Calculated properties

According to HSE06+D3(BJ), C2H7N3O2 (P-1) (at 4 GPa) has a computed minimum vertical band gap of 5.036 eV and a directional harmonic mean hole mass ⟨1/mh*⟩⁻¹ of 2.711 m0.